[r²SCAN] La2TaNbO2N4 (P1, no. 1): total spin moment = 0.00 μB per formula unit
[LDA] Mn4SnC2As (P-6m2) (remark: not the ground state): total spin moment = 5.78 μB per formula unit
[GGA-PBE] Pd3Ni3Mn2N2 (P4mm, no. 99) (remark: another spin order may be lower): total spin moment = 10.07 μB per formula unit
[r²SCAN] Ca5PdCd2 (Fmmm, no. 69): total spin moment = 0.00 μB per formula unit